Crystal & Symmetry & Method & Result \\
\hline
orthorhombic Pd$_{2}$S & P2$_{1}$2$_{1}$2 & r2SCAN+rVV10 & unit cell volume 1101 Å³; number of formula units Z 22 \\
trigonal Ga$_{4}$Al$_{2}$P$_{3}$As$_{3}$ & P3m1 & GFN1-xTB (tight binding) & unit cell volume 271.5 Å³; number of formula units Z 1; volume per atom 22.63 Å³ \\
monoclinic Cu$_{3}$Cr(PO$_{4}$)$_{4}$ & Pm & DFT-r2SCAN & unit cell volume 285.4 Å³; number of atoms in the cell 24 \\
monoclinic Hg$_{3}$Te$_{2}$Br$_{2}$ & C2 & optB86b-vdW & unit cell volume (Z = 2) 461.6 Å³; volume per atom 32.97 Å³ \\
orthorhombic MnFeHfN$_{3}$ & Imm2 & DFT-r2SCAN & unit cell volume 121.9 Å³; number of formula units Z 2 \\
orthorhombic MgCd$_{3}$SeS$_{3}$ & Amm2 & DFT-r2SCAN & unit cell volume 408.4 Å³; number of formula units Z 2; volume per atom 25.53 Å³ \\
orthorhombic TiVO$_{4}$ & Cmmm & PET-OMat-S (machine-learned potential) & unit cell volume 126.2 Å³; number of formula units Z 2 \\
Zn3NiTe5 & P3m1 & r2SCAN+rVV10 & unit cell volume (Z = 1) 236.0 Å³ \\
rhombohedral GaInPAs & R3m & GFN1-xTB (tight binding) & unit cell volume (hexagonal axes) 293.1 Å³; number of atoms in the cell 12; volume per atom 24.43 Å³ \\
orthorhombic BiSbS$_{2}$I$_{2}$ & Pmc2$_{1}$ & PET-MAD-S 1.6+D3(BJ) (machine-learned potential) & unit cell volume (Z = 2) 365.7 Å³; volume per atom 30.47 Å³ \\
B2 ZrRu & - & DFT (LDA) & unit cell volume (2 atoms) 32.84 Å³; volume per atom 16.42 Å³ \\
monoclinic YAgSeTe & C2/m & DFT-HSE06 & unit cell volume (Z = 4) 436.4 Å³ \\